Simulation summary

- WHfN2 (P-6m2): RPBE cell volume (Z = 1) 45.08 Å³
- rhombohedral Al1 Bi2 O6 Sc1 (R3, no. 146): MACE-MPA-0 (machine-learned potential) cell volume (hexagonal axes) 403.6 Å³, number of atoms in the cell 30